crystal	space group	functional	interband ε2 (0.5 eV)	interband ε2 (0.75 eV)	interband ε2 (1 eV)	interband ε2 (1.25 eV)	interband ε2 (1.5 eV)	interband ε2 (2 eV)
Y8NTe4S3	R-3m	r2SCAN meta-GGA	40	33	16	16	12	9.3